| formula | space group | theory | remark | result |
|---|---|---|---|---|
| tetragonal Ni4PtFeMn4 | P4mm | DFT (PBEsol) | another spin order may be lower | total magnetic moment 19.54 μB per formula unit |
| orthorhombic V3B4 | Immm | DFT (r2SCAN) | - | total moment μ_tot 0.00 μB per formula unit |
| Co2P2O7 | C2/m | optB88-vdW+U | other calculations of this phase find no net moment | net moment 6.00 μB/formula unit |
| cubic BiRhMn | F-43m | r2SCAN+rVV10 | other calculations of this phase find no net moment | total spin moment per formula unit 3.82 μB |